half-Heusler HfPtGe (F-43m) by GGA-PBEsol -> a-axis lattice constant 6.113 Å, D_calc 12.98 g/cm3, average nearest-neighbor distance 2.647 Å, minimum first-shell distance around Hf 2.647 Å, longest Hf–neighbour distance in the first coordination sphere 2.647 Å